Calculated properties

HgCuO2 in C2/m | r²SCAN+U+rVV10 | incompressibility 47 GPa
HgCdTe2 (001) [P-4m2] [zincblende (100)]/BAs (100) [F-43m] heterostructure | r²SCAN+rVV10 with HSE06 band edges | band offset VBM(film) − VBM(substrate) -0.42 eV | band offset CBM(film) − CBM(substrate) -1.74 eV
non-crystalline In17Ge40Te43 (at.%) | r²SCAN+rVV10 (remark: a learned potential made the glass; this method failed its lab check; its conductivities tend to be low) | Allen-Feldman thermal conductivity at 100 K 0.165 W m⁻¹ K⁻¹ | Allen-Feldman thermal conductivity at 150 K 0.173 W m⁻¹ K⁻¹ | Allen-Feldman thermal conductivity at 200 K 0.176 W m⁻¹ K⁻¹ | Allen-Feldman thermal conductivity at 250 K 0.178 W m⁻¹ K⁻¹ | Allen-Feldman thermal conductivity at 400 K 0.180 W m⁻¹ K⁻¹ | Allen-Feldman thermal conductivity at 500 K 0.180 W m⁻¹ K⁻¹
Cs4KHg3F12 in Im-3m | r2SCAN | average Bader charge of Cs 0.93 e | average Bader charge of K 0.89 e | average Bader charge of Hg 1.39 e | average Bader charge of F -0.73 e
Cd2MgSTe2 in P3m1 | r2SCAN | volume 31.0 Å³ per atom
BaSnSi3O9 in P-6c2, electrons | HSE06 with spin–orbit coupling | thermopower S with 1e+18 carriers/cm³ at 900 K -550 uV/K | thermopower S with 1e+19 carriers/cm³ at 900 K -353 uV/K | thermopower S with 1e+20 carriers/cm³ at 900 K -170 uV/K
Bi3Gd5 in P63/mcm | r²SCAN+rVV10 | largest atom-resolved magnetic moment 7.54 μ_B | saturation magnetisation μ_0M_s 0.00 T | abs((N_↑ − N_↓)/(N_↑ + N_↓)) at E_F 0.00 % | magnetic energy difference ΔE = E_other − E_FM (lowest-energy other order) -17 meV per magnetic atom
Co2O5P in C2/c | r²SCAN+U and HSE06 | static ε_r 15.3
Ca5Sr12Ba in C2/m | r2SCAN | number of electrons in occupied 5p states per Ba atom 6.0 | occupied Ba 5p band centre relative to E_F -14.59 eV
rutile SnO2 in P42/mnm, vacancy of O next to interstitial H | r2SCAN | metastable (+2/+3) level relative to the valence band maximum 1.11 eV
CdMnIn2Cl6 in R-3 | r²SCAN+U+rVV10 | density-of-states mass of conduction electrons 0.54 m_e | effective conduction band density of states (300 K) 9.9e+18 per cm³ | energy offset of the next same-spin conduction band 0.72 eV | hole effective mass 2.1 m_e | hole density-of-states effective mass 6.2 m_e | valence band effective density of states N_v at room temperature 3.9e+20 per cm³
BaSi6N8 in Imm2, at a temperature of 300 K | r2SCAN | heat-carrier mean free path (median) 38 nm | median group velocity of heat-carrying phonons 4.2 km s⁻¹ | thermal-conductivity-weighted median phonon lifetime 9.0 ps